Simulation summary

Sr3LaNb3O12 (space group R3) was studied in DFT (r2SCAN), where its depth of the self-trapped electron's level equals 1.43 eV and its electron self-trapping energy equals 0.56 eV.
Hf2As4O13 (space group P21) was studied in DFT (r2SCAN), where its depth of the self-trapped electron's level equals 2.97 eV.
Within DFT (r2SCAN), double perovskite Sr2AlTaO6 (space group Fm-3m) is found to have a depth of the self-trapped electron's level of 1.37 eV and an electron self-trapping energy of 0.38 eV.
Na2W2O7 (space group Cmc21) was studied in DFT (r2SCAN), where its depth of the self-trapped electron's level equals 1.27 eV and its electron self-trapping energy equals 0.32 eV.
LuAlO3 (space group Pnma) was studied in DFT (r2SCAN), where its depth of the self-trapped electron's level equals 1.84 eV and its electron self-trapping energy equals 0.50 eV.